First-principles data

| compound | space group | method | remark | result |
|---|---|---|---|---|
| rhombohedral Sr2Pd6SiB | R-3m | r²SCAN | - | enthalpy of formation -0.65 eV/atom |
| orthorhombic SrSbF5 | Pbcm | r2SCAN+rVV10 | - | elastic shear modulus 22 GPa; modulus of elasticity in tension 58 GPa |
| hexagonal SnSTe | P-6m2 | PET-OMat-S (machine-learned potential) | doubtful: it includes the strain energy of another functional's geometry | enthalpy of formation 0.02 eV/atom |
| orthorhombic Ta7W5 | Cmmm | r²SCAN | - | net spin moment 0.00 μB/atom |